DFT results

Calculations on tetragonal K2MgH2F2 (space group I4/mmm, no. 139) with r2SCAN yield a calculated smallest valence-to-conduction band separation at the same k-point of 4.03 eV.

Calculations on a (101)-oriented surface of tetragonal intermetallic Fe2CoNi (space group P4/mmm, no. 123) with r2SCAN yield a surface energy per unit area of 2.42 J/m^2.

With HSE06, we obtain for orthorhombic Cs2RbPdO2 (cesium rubidium palladium oxide) (space group Pnnm, no. 58) a magnitude of the largest Pd magnetic moment within atomic spheres of 0.51 Bohr magnetons and a magnitude of the largest O magnetic moment within atomic spheres of 0.21 Bohr magnetons.

Calculations on rhombohedral Rb2Os3TaO12 (rubidium osmium tantalum oxide) (space group R-3m, no. 166) with r2SCAN yield an energy above the convex hull of 18 meV/atom, an atomisation energy per atom of 5.47 eV atom⁻¹, a mass density of 6.96 g/cc and a DFT+SOC formation energy of -1.709 eV atom⁻¹.

Calculations on NH4Zn(HPO4)(H2PO4) (space group P21/c) with r²SCAN+rVV10 yield a N 2p electron count per atom (filled states) of 4.2, a nitrogen 2p band centre (filled states only, valence band top at zero) of -6.73 eV, a H 1s electron count per atom (filled states) of 0.4, a hydrogen 1s band centre (filled states only, valence band top at zero) of -7.06 eV, a Zn 3d electron count per atom (filled states) of 9.9 and a zinc 3d band centre (filled states only, valence band top at zero) of -3.69 eV.

With r²SCAN with spin–orbit coupling, we obtain for K5CuSb2 (space group R-3m) a spin-orbit-induced spin splitting in the valence band of 0.00 meV, a valence-band spin-splitting coefficient α of 0.00 eV Å, a spin splitting of the conduction band of 0.00 meV and a spin-splitting parameter α of the conduction band of 0.00 eV Å.

Calculations on orthorhombic LaO(O2) (space group Cmcm, no. 63) with r2SCAN yield an elastic stiffness C11 of 202 GPa, an elastic stiffness C12 of 51.0 GPa, an elastic stiffness C13 of 81.6 GPa, an elastic stiffness C22 of 112 GPa, an elastic stiffness C23 of 80.6 GPa and an elastic stiffness C33 of 182 GPa.

Calculations on Fm-3m LaMg3(100) on P21/c HfO2(10-1) with r²SCAN+rVV10 yield a minimum interfacial distance of 2.01 angstrom and an interface dipole Δ of 0.09 eV.

Calculations on monoclinic Zr2SbSe6 (space group C2/m, no. 12) with r²SCAN+rVV10 yield a worst-axis resistivity scaling figure of merit ρ0 × λ of 221 ×10⁻¹⁶ Ω m².

With r²SCAN+rVV10, we obtain for P-6m2 TaN(11-20) on I-42d AgInS2(103), fit 2 (remark: this method failed a lab check: work of separation) a W_sep of 2.53 J/m^2.

With HSE06, we obtain for orthorhombic Co2Te3O7(SeO3) (space group Pnma, no. 62) a calculated VBM–CBM gap of 3.79 eV.

Calculations on monoclinic Y4C3Br4 (space group P2/m, no. 10) with r²SCAN+D4 yield a calculated VBM–CBM gap of 0.00 eV.

With r2SCAN, we obtain for CsCl-type RhAl a unit-cell edge length a of 2.978 angstrom, a mass density of 8.169 g/cc, an avg. NN distance rNN of 2.579 angstrom and an average distance between Rh and its 8 nearest neighbours of 2.579 angstrom. In experiments on it, a = 2.986 Å (CsCl type) and the density is 8.1 g/cm³ (X-ray).

With r2SCAN, we obtain for orthorhombic intermetallic NiCu5Au6 (space group Immm, no. 71) an optical dielectric constant (real part, 633 nm) of -12 and an imaginary part of the relative permittivity at 633 nm of 12.

With r2SCAN, we obtain for monoclinic Na2Mn3PuS6 (sodium manganese plutonium sulfide) (space group C2/m, no. 12) a magnitude of the Mn spin magnetic moment with spin-orbit coupling of 4.30 Bohr magnetons and a magnitude of the Pu spin magnetic moment with spin-orbit coupling of 4.08 Bohr magnetons.

Calculations on the H interstitial in tetragonal LiCuO (lithium copper oxide) (space group I4/mmm, no. 139) with HSE06 yield a donor level (+1/0) above Ev of 0.16 eV, a donor level (+1/0) below Ec of 2.13 eV, an acceptor level (0/-1) above Ev of 1.44 eV and an acceptor level (0/-1) below Ec of 0.85 eV.

Calculations on tetragonal intermetallic CoNi2Ga (space group P4/mmm, no. 123) (uniaxially strained by -2% along [001]) with WC yield a net spin moment of 0.48 μB per atom.

Calculations on the (010) surface of SrCaLaBiO6 (space group Pc) (ending in O over O and SrO, from the bulk band edges) with r2SCAN yield a CBM depth below vacuum of 3.32 eV.

Calculations on Rb2CaNpTe4 (space group P2/m) with r²SCAN+rVV10 yield an average electron effective mass of 5.40 mₑ.

Calculations on Sr2Cu2TeO6Br2 (space group P21/c) (at 300 K) with r2SCAN yield an ω at 50% κph accumulation (100 nm grains) of 71 1/cm and an ω at 90% κph accumulation (100 nm grains) of 269 1/cm.

Calculations on MnPtSbO6 (space group Pc) with r²SCAN+U yield an elastic stiffness C44 of 103 GPa, an elastic stiffness C55 of 103 GPa, an elastic stiffness C66 of 147 GPa, an elastic stiffness C15 of 3.4 GPa, an elastic stiffness C25 of 2.4 GPa and an elastic stiffness C35 of -3.8 GPa.

Calculations on HgP2 (space group P63/mmc) with r²SCAN+rVV10 yield a calculated VBM–CBM gap of 0.38 eV.

With r²SCAN+U, we obtain for tetragonal Rb2V4O9 (rubidium vanadium oxide) (space group P4_2/m, no. 84) an energy above the convex hull of 0.0 meV/atom and a mass density of 3.61 g/cc.

With r2SCAN, we obtain for Sr2PdZnN (space group P21/m) an unscreened intraband plasma energy of 3.28 eV, an unscreened plasma energy (minimum over polarisation directions) of 1.61 eV, a ħω of the lowest plasmon of 9.76 eV, an αs (opaque sample) of 58 %, a VLT (10 nm film) of 39 % and a spectral width of the hyperbolic regime of 0.67 eV.

Calculations on HfZr5Zn6 (space group Cmmm) with r2SCAN yield an optical dielectric constant (real part, 633 nm) of 8.5 and an imaginary part of the relative permittivity at 633 nm of 29.

Calculations on Ba0.5Sr0.5TiO3/K0.5Ag0.5NbO3 on SrTiO3(001) with a dielectric-dependent hybrid with spin–orbit coupling yield a valence band discontinuity ΔEv (positive if higher in Ba0.5Sr0.5TiO3) of -0.276 eV, a calculated band gap Eg of Ba0.5Sr0.5TiO3 of 3.300 eV and a calculated band gap Eg of K0.5Ag0.5NbO3 of 2.588 eV.

Calculations on trigonal ordered Cd0.5Hg0.5Se (space group P3m1, no. 156) with SOGGA11 yield an average volume per atom of 32.2 A^3/atom.

With HSE06, we obtain for Mg3(BO3)F3 (space group P63/m) a lattice thermal conductivity along the most conductive direction at 300 K from the Boltzmann transport equation with HSE06 of 18.71 W/mK.

Calculations on monoclinic YAg2F6 (yttrium silver fluoride) (space group C2/m, no. 12) with r2SCAN yield an energy above the convex hull of 95 meV/atom, an atomisation energy per atom of 4.29 eV atom⁻¹ and a mass density of 4.94 g/cc.

With r²SCAN+U, we obtain for monoclinic SrLaMnRuO6 (space group Pc, no. 7) an abs(CQ) for La of 49.8 MHz, a highest La NQR frequency of 10.4 MHz, a Mn-site Vzz of -0.46 ×10²¹ V/m², a (Vxx − Vyy)/Vzz at the Mn site of 0.68, an abs(CQ) for Mn of 3.63 MHz and a highest Mn NQR frequency of 1.01 MHz.

With r²SCAN with spin–orbit coupling, we obtain for AgCu2PSe4 (space group I-42m) (remark: The undoped crystal's own electrons and holes change the coefficient by 10 μV/K or more up to 10¹⁸ per cm³ at 600 K and up to 10¹⁹ at 900 K, and the second set's often at heavier doping and lower temperature too. Those values, of which some even have their sign reversed, hang on the gap, and on giving electrons and holes the same relaxation time. r2SCAN usually makes a gap too narrow. HSE06 gives these bands a gap of 1.22 eV) an intrinsic conductivity normalised by the relaxation time τ at 300 K of 5.5e-05 ×10¹⁸ per Ω m s, an intrinsic conductivity normalised by the relaxation time τ at 600 K of 0.027 ×10¹⁸ per Ω m s and an intrinsic conductivity normalised by the relaxation time τ at 900 K of 0.27 ×10¹⁸ per Ω m s.

With G0W0 with spin-orbit coupling, we obtain for orthorhombic SnWO4 (tin tungsten oxide) (space group Pnna, no. 52) a calculated VBM–CBM gap of 2.52 eV. In the lab, it shows a band gap of 1.7 eV (α, orthorhombic).